DFT results

crystal & symmetry & method & result \\
\hline
Cu10Hg3Zn2Ge5S20 & C2 & r2SCAN & cell volume V 1546 Å³; number of atoms in the cell 80; volume per atom 19.33 Å³ \\
AlO$_3$Sc & #155 & PBEsol & cell volume V (hexagonal axes, Z = 6) 301.1 Å³ \\